Calculated properties

Q: What does GGA-PBE give for As1 Ca1 Li1 in P6_3/mmc?
A: The cell volume V is 125.4 Å³ and the number of atoms in the cell is 6.

Task: estimate the r2SCAN meta-GGA result for Fe3 Se1 in Cmcm.
Answer: unit-cell volume (16 atoms) 225.6 Å³